Calculated properties

Crystal & Symmetry & Method & Result \\
\hline
LiScMg$_2$Sn$_2$ & P$\bar{4}$m2, tetragonal & r²SCAN+rVV10 & crystal density 3.69 g cm⁻³; formation energy ΔE$_{cp}$ relative to the most competing phases 51 meV/atom; cohesive energy (E$_{coh}$) 3.14 eV per atom \\
(PBr$_3$)(P$_4$O$_9$) & R3m, rhombohedral & r²SCAN+D4 & crystal density 2.54 g cm⁻³; formation energy ΔE$_{cp}$ relative to the most competing phases 67 meV/atom \\
Ca2Au & I4/mmm & DFT-PBEsol & crystal density 5.46 g cm⁻³; DOS at the Fermi level 0.55 per eV per atom \\
Sc3OsPt2Sn3 & P-62m & DFT-r2SCAN & crystal density 10.32 g cm⁻³; formation energy ΔE$_{cp}$ relative to the most competing phases 4 meV/atom; cohesive energy (E$_{coh}$) 5.45 eV per atom; DOS at the Fermi level 0.33 per eV per atom \\